Zr₂Fe₃Ni [No. 194] was studied in r2SCAN, where its interband imaginary permittivity ε″ at 0.5 eV equals 81, its interband imaginary permittivity ε″ at 0.75 eV equals 58, its interband imaginary permittivity ε″ at 1 eV equals 66, its interband imaginary permittivity ε″ at 1.25 eV equals 51, its interband imaginary permittivity ε″ at 1.5 eV equals 39 and its interband imaginary permittivity ε″ at 2 eV equals 29.

Within r2SCAN, a Li₂Ca(110) slab [No. 227] (LiCa-terminated, with Li beneath) is found to have a WF of 2.93 eV.

Na₃As [No. 194] was studied in r2SCAN (remark: has imaginary modes), where its frequency of the most unstable phonon mode equals -24 cm-1, its frequency of the highest phonon mode equals 236 cm-1 and its highest Γ-point LO phonon wavenumber equals 224 cm-1.

Within HSEsol, TaNiAl [No. 74] is found to have a lowest q = 0 optical phonon frequency ν_opt (minus sign if imaginary) of 69.63 cm-1.

ordered Ga₀.₅Al₀.₅N [No. 8] was studied in PBEsol, where its computed bandgap equals 2.91 eV.

Within r2SCAN, a Ga₂Si₂O₇(010) slab [No. 2] is found to have a surface ionization potential of 8.55 eV.

Within LDA, CsYIn2I2Br4 [P1] is found to have a volume of 35.5 Å³/atom.

Within r2SCAN, La₂MoCrC₃ [No. 8] is found to have a n(C 2p) per atom summed over filled states of 3.2 and a mean energy of the filled carbon 2p states measured from the Fermi level of -3.13 eV.

Within r2SCAN, SrIrPdGaSn [No. 129] is found to have a volume-specific absorption cross-section σ_abs/V of a small sphere in H₂O (400–700 nm) of 25 μm²/μm³ and a volume-specific absorption cross-section σ_abs/V of a small sphere in H₂O (700–1350 nm) of 6.5 μm²/μm³.

SnCGeSi₅ [No. 25] was studied in PET-OMat-S (machine-learned potential), where its ΔEf equals 0.28 eV per atom.

Within PBEsol with spin–orbit coupling, YScZn₂Sn₂ [No. 194] is found to have a relative increase in electrical resistivity with temperature at 300 K of 0.36 % per K, a 77 K resistivity of 3.3 μΩ cm, a 300 K resistivity of a 8 nm line along the most conductive of the three axes of 52 μΩ cm, a current-weighted average electron MFP ⟨ℓ⟩ at 300 K of 20 nm, a Drude momentum relaxation time at 300 K of 34 fs and an electronic part of the thermal conductivity at 300 K derived from the electrical resistivity via the W–F law of 36 W m-1 K-1.

a half-Heusler DyNiBi(100) slab (DyBi-terminated, with Ni beneath, from the bulk band edges) was studied in HSE06 (remark: 4f levels left out), where its surface ionization potential equals 3.39 eV.

Within PET-OMAD-S (machine-learned potential), Cu₃SbS₄ [No. 215] is found to have a speed of sound (longitudinal, polycrystalline) of 4.661 km/s, a S-wave velocity of the polycrystalline material of 2.095 km/s and a Debye temperature from elastic constants of 263.8 K.

zircon-type YCrO₄ was studied in HSEsol (remark: in its own antiferromagnetic order), where its net magnetic moment μ equals 0.00 Bohr magnetons per atom.

CuFe(PO4)2 [R3] was studied in r2SCAN+U, where its elastic stiffness constant C11 equals 230 GPa, its elastic stiffness constant C12 equals 113 GPa, its elastic stiffness constant C13 equals 83.5 GPa, its elastic stiffness constant C33 equals 188 GPa, its elastic stiffness constant C44 equals 30.5 GPa and its elastic stiffness constant C14 equals 3.7 GPa.

green phase BaY₂CuO₅ was studied in r2SCAN+rVV10, where its computed smallest direct band-gap energy Eg,dir equals 1.61 eV.